formula	theory	remark	result
W(110) on Zr-ended ZrB2(0001) (aluminium diboride structure)	r2SCAN+rVV10	-	interfacial work of separation 4.95 J/m^2; metal–substrate work of adhesion Wa (not exceeding 2σ_metal) 4.95 J/m^2; contact angle θ 75 deg; interfacial spacing d 2.57 Å
SrNiF₆(101̄0) on top of LaCuO₂(011̄2)	r2SCAN+rVV10	-	interfacial work of separation 1.09 J/m^2; shortest distance across the interface 2.16 Å; interface dipole potential 2.90 eV
Bi₂Te₃(0001) on top of monoclinic BiVO₄(010)	r2SCAN+rVV10	-	interfacial work of separation 0.314 J/m^2; shortest distance across the interface 3.13 Å; interface dipole potential -0.464 eV
YPt₃(110) on top of InSb(110)	r2SCAN+rVV10	this method failed a lab check: work of separation	interfacial work of separation 2.71 J/m^2
Rh(111) coating on NiSi₂(110)	r2SCAN+rVV10	this method failed its lab check	interfacial work of separation 4.54 J/m^2; metal–substrate work of adhesion Wa (not exceeding 2σ_metal) 4.54 J/m^2; contact angle θ 46 deg
TlBr(100) on top of MgH₂(100)	r2SCAN+rVV10	-	interfacial work of separation 0.146 J/m^2; shortest distance across the interface 2.69 Å; interface dipole potential 0.0152 eV
AlAs(110) on top of Na₃OCl(100)	r2SCAN+rVV10	-	interfacial work of separation 1.58 J/m^2; shortest distance across the interface 1.70 Å; interface dipole potential 1.67 eV
BeTe(110) on top of CuInSe₂(110), lattice match 2	r2SCAN+rVV10	-	interfacial work of separation 0.23 J/m^2; minimum film–substrate interatomic distance 2.21 Å; interface dipole energy -0.22 eV
Li(110) on top of Ca₃SnO(110)	r2SCAN+rVV10	this method failed a lab check: work of separation	interfacial work of separation 1.12 J/m^2
PtSe₂(0001) on top of MnPt(110)	r2SCAN+rVV10	-	interfacial work of separation 1.48 J/m^2; shortest distance across the interface 2.44 Å; Φ(PtSe₂) − Φ(MnPt) 0.39 eV
VB₂(101̄1) on top of Nb₄O₅(100)	r2SCAN+rVV10	-	interfacial work of separation 3.33 J/m^2; shortest distance across the interface 2.05 Å; Φ(VB₂) − Φ(Nb₄O₅) 0.50 eV
C2/m As2Te3(001) on F-43m ZnS(100)	r2SCAN+rVV10	-	interfacial work of separation 0.40 J/m^2; shortest distance across the interface 2.64 Å; interface dipole potential -0.71 eV
Im-3m Mo(100) on Fm-3m BaTe(100)	r2SCAN+rVV10	this method failed a lab check: work of separation	interfacial work of separation 1.37 J/m^2
SiSe₂(010) on top of Ba₂ZrO₄(001)	r2SCAN+rVV10	-	interfacial work of separation 0.267 J/m^2; shortest distance across the interface 3.13 Å; interface dipole potential 0.539 eV
MnIr(112) on top of PrHg(110)	r2SCAN+rVV10	-	interfacial work of separation 3.45 J/m^2; shortest distance across the interface 2.70 Å; Φ(MnIr) − Φ(PrHg) 0.913 eV
P(010) on top of MgTiO₃(0001)	r2SCAN+rVV10	-	interfacial work of separation 0.58 J/m^2; shortest distance across the interface 2.85 Å; interface dipole potential -0.47 eV
MgO(100) on top of Ba₂ZnAs₂(010)	r2SCAN+rVV10	-	interfacial work of separation 0.50 J/m^2; shortest distance across the interface 2.98 Å; interface dipole potential 0.09 eV
C2/c Y2SiO5(11-1) on P21 Te2O5(100)	r2SCAN+rVV10	-	interfacial work of separation 1.46 J/m^2; shortest distance across the interface 1.93 Å; interface dipole potential -1.74 eV
Fd-3m ScNi2(100) on P-421c Pd4S(100)	r2SCAN+rVV10	-	interfacial work of separation 4.41 J/m^2; shortest distance across the interface 2.41 Å; Φ(ScNi₂) − Φ(Pd₄S) -1.55 eV
ZnSe(110) on top of La₂O₂Te(101)	r2SCAN+rVV10	-	interfacial work of separation 0.321 J/m^2; shortest distance across the interface 3.14 Å; interface dipole potential 0.854 eV
Pt₂B(0001) on top of BaSiN₂(010)	r2SCAN+rVV10	this method failed a lab check: work of separation	interfacial work of separation 0.989 J/m^2
Fm-3m KI(100) on R-3m RbLuSe2(0001)	r2SCAN+rVV10	-	interfacial work of separation 0.203 J/m^2; shortest distance across the interface 3.03 Å; interface dipole potential 1.27 eV
Mg₂Ge(111) on top of Th₃N₄(0001)	r2SCAN+rVV10	-	interfacial work of separation 1.03 J/m^2; shortest distance across the interface 2.13 Å; interface dipole potential 0.01 eV
LaMg₂(100) on top of BaAgP(101̄0)	r2SCAN+rVV10	this method failed a lab check: work of separation	interfacial work of separation 1.52 J/m^2